Calculated properties

crystal	symmetry	theory	result
rock-salt LaSb	Fm-3m	r²SCAN+rVV10	unit cell volume 278.6 Å³; number of formula units Z 4
AsSSb3Sc5	Imm2	DFT (PBEsol)	unit cell volume (Z = 2) 441.9 Å³; volume per atom 22.10 Å³
InGa2AlO6	R3	DFT (PBE)	unit cell volume (hexagonal axes) 314.8 Å³; number of formula units Z 3; volume per atom 10.49 Å³
Bi2MgSn	I-42d	r2SCAN meta-GGA	unit cell volume 602.4 Å³; number of atoms in the cell 16; volume per atom 37.65 Å³
AlRh2Zn	P4/mmm	DFT-LDA	unit cell volume (Z = 1) 51.18 Å³
GeO8Si2Sn	P2/m	DFT (PBEsol)	unit cell volume 111.1 Å³; number of formula units Z 1; volume per atom 9.257 Å³
Na3O4F	I4/mmm	SevenNet-l3i5 (machine-learned potential)	unit cell volume 198.5 Å³; number of formula units Z 2
As4GeHfSn2	Cm	DFT (PBE)	unit cell volume 480.6 Å³; number of formula units Z 2; volume per atom 30.04 Å³
Lu2Zn17	R-3m	DFT (PBE)	unit cell volume (hexagonal axes) 906.1 Å³; number of formula units Z 3
Ge4Pd3Sr2Zn	P-4m2	r2SCAN meta-GGA	unit cell volume 198.5 Å³; number of atoms in the cell 10; volume per atom 19.85 Å³
GeOS4Ti3	P-6m2	CHGNet 0.3.0 (machine-learned potential)	unit cell volume (9 atoms) 157.1 Å³; volume per atom 17.46 Å³
Ag4As6HgO24PbZn4	C2	r2SCAN meta-GGA	unit cell volume (Z = 2) 1010 Å³